First-principles data

* Ru2WO6 [P2_1/c]: r²SCAN cell volume (Z = 4) 387.0 Å³